First-principles data

CuAu-ordered Ga₂AsSb [P4̄m2] was studied in PET-OMat-S (machine-learned potential), where its conventional cell volume (4 atoms) equals 107.5 Å³.

Ru₅Rh₃ [Pmm2] was studied in DFT (r2SCAN), where its conventional cell volume equals 108.6 Å³ and its number of atoms in the cell equals 8.

Within PBE+D3(BJ), gamma-GaSe [R3m] is found to have a conventional cell volume (hexagonal axes, Z = 6) of 293.0 Å³ and a volume per atom of 24.41 Å³.

Within MACE-MPA-0 (machine-learned potential), InGa₄AlP₆ [R3] is found to have a conventional cell volume (hexagonal axes, Z = 3) of 787.5 Å³.